compound & symmetry & theory & remark & volume of the conventional unit cell [Å³] & number of formula units Z & volume per atom [Å³] \\
\hline
BaFe2Se4 & I4/m & r2SCAN & not the ground state; doubtful & 326.3 & 2 & 23.31 \\